Calculated properties

1. Ba2MnSi2O7 (space group C2/c): r2SCAN+U elastic constant (C46) -7.7 GPa
2. monoclinic MnSnS₄ (space group P2/m, No. 10): r2SCAN+rVV10 elastic constant (C46) -1.7 GPa